Q: What does DFT (PBEsol) give for Rh4Co6NiRu (P-1, no. 2)?
A: The energy of mixing from Rh2Co3Ni and Rh2Co3Ru in the C2/m structure is 9.444 meV/atom, the Poisson's ratio (Hill average) is 0.280, the longitudinal speed of sound in a polycrystal is 6.227 km/s, the transverse speed of sound in a polycrystal is 3.444 km/s and the elastic Debye temperature is 501.2 K.